First-principles data

magnesium orthosilicate (Mg₂SiO₄) (space group Cmc2₁, No. 36), phosphorus-on-silicon substitution by DD-RSH-CAM => transition level ε(+1/-1) measured from the VBM 5.94 eV, transition level ε(+1/-1) measured down from the CBM 2.76 eV
beta-silicon nitride, pair made of a boron-on-silicon substitution and a hafnium-on-silicon substitution by HSE06 hybrid DFT (remark: some electrons of B_Si–Hf_Si(-2) may be the host's own; some electrons of B_Si–Hf_Si(-3) may be the host's own) => transition level ε(-2/-3) measured from the VBM 5.46 eV, transition level ε(-2/-3) measured down from the CBM 0.32 eV
Sr5Ga6O14 (space group P21/c), O vacancy, site 4e at 0.1 0.18 0.84 by DD-RSH-CAM (remark: further charges may be stable) => transition level ε(+2/0) measured from the VBM 4.20 eV, transition level ε(+2/0) measured down from the CBM 2.43 eV
Al₂SrGeO₆ (space group C2/c, No. 15), fluorine-on-oxygen substitution, 8f (0.18, 0.02, 0.08) by r2SCAN with HSE06 band edges (remark: further charges may be stable) => transition level ε(+1/0) measured from the VBM 4.29 eV, transition level ε(+1/0) measured down from the CBM 1.33 eV
half-Heusler NiScSb, oxygen-on-antimony substitution by r2SCAN with HSE06 band edges => transition level ε(0/-1) measured from the VBM 0.14 eV, transition level ε(0/-1) measured down from the CBM 0.26 eV
Bi₂S₆O₂₁ (space group P1̄, No. 2), interstitial hydrogen by r2SCAN+rVV10 with HSE06 band edges => transition level ε(+1/-1) measured from the VBM 3.22 eV, transition level ε(+1/-1) measured down from the CBM 2.80 eV
cubic strontium titanate, oxygen-site vacancy by DD-RSH-CAM (remark: further charges may be stable; The perfect crystal gains by a distortion that a defect or a carrier set off in another calculation, so it is probably unstable at 0 K, and these numbers are for the undistorted form) => transition level ε(+2/+1) measured from the VBM 4.26 eV, transition level ε(+2/+1) measured down from the CBM 0.00 eV, transition level ε(+1/0) measured from the VBM 4.26 eV, transition level ε(+1/0) measured down from the CBM 0.00 eV
C-type scandium oxide, pair made of a magnesium-on-scandium substitution and a scandium-site vacancy by HSE06 hybrid DFT (remark: Mg_Sc–v_Sc(+2) can rearrange into a lower defect; the host may rearrange around Mg_Sc–v_Sc(+2); Mg_Sc–v_Sc(+1) can rearrange into a lower defect; the host may rearrange around Mg_Sc–v_Sc(+1)) => transition level ε(+2/+1) measured from the VBM 0.38 eV, transition level ε(+2/+1) measured down from the CBM 5.32 eV
moskvinite-(Y) (YNa₂KSi₆O₁₅), dysprosium-on-sodium substitution by DD-RSH-CAM (remark: further charges may be stable; 4f levels left out) => transition level ε(+2/+1) measured from the VBM 7.70 eV, transition level ε(+2/+1) measured down from the CBM 1.89 eV, transition level ε(+1/0) measured from the VBM 7.96 eV, transition level ε(+1/0) measured down from the CBM 1.63 eV
monoclinic ZrO2 (space group P21/c), Y on Zr's site by HSE06 hybrid DFT (remark: the host may rearrange around Y_Zr(+1)) => transition level ε(+1/0) measured from the VBM 0.31 eV, transition level ε(+1/0) measured down from the CBM 4.90 eV
Ga₂MgSiAs₄ (space group I4̄2m, No. 121), arsenic-site vacancy by DD-RSH-CAM (remark: further charges may be stable) => transition level ε(-1/-2) measured from the VBM 1.69 eV, transition level ε(-1/-2) measured down from the CBM 0.02 eV
scandium(III) selenide (Sc₂Se₃) (space group Fddd, No. 70), nitrogen-on-selenium substitution, 16e Wyckoff site, (x, y, z) = (0.37, 0.12, 0.12) by r2SCAN with HSE06 band edges => transition level ε(0/-1) measured from the VBM 0.01 eV, transition level ε(0/-1) measured down from the CBM 1.44 eV
silicon (Si), pair made of substitutional indium and interstitial oxygen by r2SCAN meta-GGA => transition level ε(+1/0) measured from the VBM -0.08 eV, transition level ε(0/-1) measured from the VBM 0.17 eV
BaMgO2 (space group Cmcm), Ba on Mg's site by DD-RSH-CAM => transition level ε(+1/0) measured from the VBM 1.85 eV, transition level ε(+1/0) measured down from the CBM 4.38 eV
Be₂RbP₃O₁₀ (space group C2/c, No. 15), nitrogen-on-oxygen substitution, 8f (0.05, 0.27, 0.65) by r2SCAN with HSE06 band edges => transition level ε(+1/0) measured from the VBM 0.15 eV, transition level ε(+1/0) measured down from the CBM 7.45 eV, transition level ε(0/-1) measured from the VBM 2.62 eV, transition level ε(0/-1) measured down from the CBM 4.97 eV
WMg₃N₄ (space group Pmn2₁, No. 31), nitrogen-site vacancy, 2a (0, 0.14, 0.6) by r2SCAN with HSE06 band edges (remark: further charges may be stable) => transition level ε(+2/+1) measured from the VBM 0.66 eV, transition level ε(+2/+1) measured down from the CBM 4.16 eV, transition level ε(+1/0) measured from the VBM 3.22 eV, transition level ε(+1/0) measured down from the CBM 1.60 eV, transition level ε(0/-1) measured from the VBM 3.85 eV, transition level ε(0/-1) measured down from the CBM 0.98 eV
Zn2P2S6 (space group C2/m), F on S's site, site 8j at 0.25 0.33 0.25 by HSE06 hybrid DFT => transition level ε(+1/-1) measured from the VBM 1.53 eV, transition level ε(+1/-1) measured down from the CBM 1.65 eV
InKBr₃ (space group P3̄, No. 147), tellurium-on-bromine substitution, 6g site at (0.09, 0.39, 0.12) by DD-RSH-CAM => transition level ε(+1/-1) measured from the VBM 2.49 eV, transition level ε(+1/-1) measured down from the CBM 2.18 eV
ZnCd₇Te₈ (space group F4̄3m, No. 216), tellurium-site vacancy, 16e Wyckoff site, (x, y, z) = (0.38, 0.38, 0.38) by r2SCAN+rVV10 with HSE06 band edges (remark: further charges may be stable) => transition level ε(+2/0) measured from the VBM 0.73 eV, transition level ε(+2/0) measured down from the CBM 0.87 eV
HgAg₂GeTe₂S₂ (space group C2, No. 5), mercury-site vacancy by DD-RSH-CAM (remark: further charges may be stable) => transition level ε(0/-2) measured from the VBM 0.70 eV, transition level ε(0/-2) measured down from the CBM 0.31 eV
AgZnInTe3 (space group Cm), Ag vacancy by DD-RSH-CAM => transition level ε(0/-1) measured from the VBM 0.03 eV, transition level ε(0/-1) measured down from the CBM 1.29 eV
InGaZnO4 (space group P2/m), Sn on In's site next to interstitial F, an ordered alloy by r2SCAN meta-GGA (remark: Sn_In–F_i(+1) is lower with its parts further apart; the host may rearrange around Sn_In–F_i(+1); Sn_In–F_i(0) is lower with its parts further apart; Sn_In–F_i can rearrange into a lower defect) => transition level ε(+1/0) measured from the VBM -0.03 eV
Sr₃Ba₃Sb₂N₂ (space group P6₃/mmc, No. 194), praseodymium-on-strontium substitution by r2SCAN+rVV10 with HSE06 band edges (remark: 4f levels left out) => transition level ε(+1/0) measured from the VBM 1.22 eV, transition level ε(+1/0) measured down from the CBM 0.12 eV
Ti₃HfO₈ (space group P1̄, No. 2), antisite titanium on the hafnium sublattice by HSE06 hybrid DFT => transition level ε(+2/0) measured from the VBM 0.91 eV, transition level ε(+2/0) measured down from the CBM 3.15 eV
CoSbS₃ (space group Pnma, No. 62), fluorine-on-sulfur substitution, on the 4c site with fractional coordinates (0.28, 0.25, 0.21) by HSE06 hybrid DFT (remark: further charges may be stable) => transition level ε(+1/-1) measured from the VBM 0.61 eV, transition level ε(+1/-1) measured down from the CBM 0.44 eV
4H-silicon carbide, pair made of a magnesium-on-silicon substitution and a carbon-site vacancy by r2SCAN meta-GGA (remark: at or just beyond a band edge in HSE06) => transition level ε(+2/+1) measured from the VBM -0.31 eV
HfLiRbS₃ (space group Cmcm, No. 63), magnesium-on-lithium substitution by HSE06 hybrid DFT (remark: further charges may be stable) => transition level ε(+1/0) measured from the VBM 2.50 eV, transition level ε(+1/0) measured down from the CBM 0.02 eV
Bi₆MgO₁₆S₂ (space group C2, No. 5), antisite magnesium on the bismuth sublattice, on the 4c site with fractional coordinates (0.02, 0, 0.69) by r2SCAN with HSE06 band edges (remark: further charges may be stable) => transition level ε(0/-1) measured from the VBM 1.16 eV, transition level ε(0/-1) measured down from the CBM 3.14 eV
cuprite (cuprous oxide), pair made of a sodium-on-copper substitution and interstitial hydrogen by HSE06 hybrid DFT (remark: Na_Cu–H_i(-1) is lower with its parts further apart) => transition level ε(0/-1) measured from the VBM 1.55 eV, transition level ε(0/-1) measured down from the CBM 0.48 eV
Mg₃Se₂S (space group Cc, No. 9), selenium interstitial by r2SCAN+rVV10 with HSE06 band edges (remark: further charges may be stable) => transition level ε(+2/0) measured from the VBM 0.87 eV, transition level ε(+2/0) measured down from the CBM 2.98 eV
akimotoite (magnesium metasilicate), interstitial hydrogen by DD-RSH-CAM => transition level ε(+1/-1) measured from the VBM 7.47 eV, transition level ε(+1/-1) measured down from the CBM 2.73 eV
orthorhombic dicalcium germanide, arsenic-on-germanium substitution by r2SCAN with HSE06 band edges => transition level ε(+1/0) measured from the VBM 0.73 eV, transition level ε(+1/0) measured down from the CBM 0.01 eV